Computed values

Calculations on cubic double perovskite Ba$_{2}$YTaO$_{6}$ with PBEsol yield a unit-cell volume (40 atoms) of 597.7 Å³ and a volume per atom of 14.94 Å³.
Calculations on BaGe (Cmcm, No. 63) with PET-OMAD-S (machine-learned potential) yield a unit-cell volume (Z = 4) of 255.1 Å³.
With r2SCAN0, we obtain for ZnGa$_{2}$O$_{4}$ spinel a unit-cell volume (56 atoms) of 565.6 Å³.
With PBEsol, we obtain for K3SiH7 (P4/mbm) a unit-cell volume of 292.6 Å³, a number of formula units Z of 2 and a volume per atom of 13.30 Å³.
With r2SCAN, we obtain for CaNi2Si3 (C2/m) a unit-cell volume (Z = 6) of 522.7 Å³.
Calculations on Os$_{2}$ZrAl (Fm$\bar{3}$m, No. 225) with PBE yield a unit-cell volume of 253.1 Å³ and a number of atoms in the cell of 16.
Calculations on TlCuF$_{3}$ (Pm$\bar{3}$m, No. 221) with MACE-MPA-0 (machine-learned potential) yield a unit-cell volume of 72.15 Å³, a number of formula units Z of 1 and a volume per atom of 14.43 Å³.
Calculations on Si$_{5}$CGe$_{4}$ (I$\bar{4}$m2, No. 119) with GFN1-xTB (tight binding) yield a unit-cell volume of 402.5 Å³ and a number of formula units Z of 2.
With r2SCAN, we obtain for YBiWO$_{6}$ (P$\bar{3}$1c, No. 163) a unit-cell volume (Z = 2) of 253.4 Å³.
With r2SCAN, we obtain for GaNbO$_{4}$ (Pnc2, No. 30) a unit-cell volume of 127.7 Å³ and a number of formula units Z of 2.
With r2SCAN+rVV10, we obtain for C13H13NO2 (P-1) a unit-cell volume of 496.5 Å³ and a number of atoms in the cell of 58.
Calculations on Ni$_{2}$PdSnO$_{5}$ (Pmm2, No. 25) with r2SCAN+U+rVV10 yield a unit-cell volume (9 atoms) of 104.3 Å³.
With r2SCAN, we obtain for Sc$_{5}$Pt$_{26}$Te$_{10}$ (I$\bar{4}$, No. 82) a unit-cell volume (Z = 2) of 1693 Å³.
With r2SCANh, we obtain for Ag$_{8}$PbMg$_{16}$CdGa$_{6}$S$_{32}$ (P1, No. 1) a unit-cell volume (Z = 1) of 1455 Å³.
With LC-ωPBE, we obtain for Li$_{2}$MgZnSb$_{2}$ (P$\bar{4}$m2, No. 115) a unit-cell volume of 131.3 Å³, a number of formula units Z of 1 and a volume per atom of 21.88 Å³.
With r2SCAN, we obtain for Zr$_{3}$SiN (Cmcm, No. 63) a unit-cell volume (Z = 4) of 332.2 Å³ and a volume per atom of 16.61 Å³.
Calculations on Sb$_{2}$S$_{2}$Se (R$\bar{3}$m, No. 166) with PET-MAD-S 1.6+D3(BJ) (machine-learned potential) yield a unit-cell volume (hexagonal axes, Z = 3) of 375.8 Å³.
Calculations on Li4SiGeO6 (Cm) with PET-OMat-S (machine-learned potential) yield a unit-cell volume of 253.0 Å³ and a number of formula units Z of 2.
With r2SCAN+rVV10, we obtain for LaIr$_{3}$Ge$_{2}$ (P6/mmm, No. 191) a unit-cell volume of 105.6 Å³ and a number of atoms in the cell of 6.
With r2SCAN, we obtain for SrP$_{2}$N$_{4}$ (Cm, No. 8) a unit-cell volume of 345.8 Å³ and a number of formula units Z of 4.
With PBE, we obtain for MgCdSSe (Pmm2, No. 25) a unit-cell volume of 105.5 Å³ and a number of formula units Z of 1.
With PBEsol, we obtain for Be$_{3}$MoN$_{3}$ (Cmcm, No. 63) a unit-cell volume (28 atoms) of 280.0 Å³.
Calculations on LiTlS$_{2}$ (Pna2$_{1}$, No. 33) with r2SCANh yield a unit-cell volume of 378.6 Å³ and a number of atoms in the cell of 16.
With r2SCAN, we obtain for Sc2Cu2Si3 (Cmcm) a unit-cell volume of 428.7 Å³ and a number of formula units Z of 4.
Calculations on zinc-blende BeSe with HSE06+D3 yield a unit-cell volume (8 atoms) of 131.0 Å³.
With PBEsol, we obtain for LaAgO$_{3}$ (R$\bar{3}$c, No. 167) a unit-cell volume (hexagonal axes, 30 atoms) of 396.2 Å³ and a volume per atom of 13.21 Å³.
With AM05, we obtain for wittichenite BiCu$_{3}$S$_{3}$ a unit-cell volume (Z = 4) of 511.6 Å³.
Calculations on SrLuCuTe$_{3}$ (Cmcm, No. 63) with r2SCAN yield a unit-cell volume of 700.6 Å³ and a number of atoms in the cell of 24.
Calculations on Y4V3GaO12 (P-1) with MACE-MPA-0 (machine-learned potential) yield a unit-cell volume (Z = 1) of 233.2 Å³ and a volume per atom of 11.66 Å³.
Calculations on cubic Laves phase SrPd$_{2}$ (Fd$\bar{3}$m, No. 227) with PET-OMat-S (machine-learned potential) yield a unit-cell volume (Z = 8) of 499.8 Å³.
Calculations on Al$_{2}$InGaNSb$_{3}$ (Amm2, No. 38) with HISS+SOC yield a unit-cell volume of 433.0 Å³ and a number of formula units Z of 2.
With r2SCAN+U, we obtain for CuMoF8 (P21) a unit-cell volume (20 atoms) of 292.0 Å³.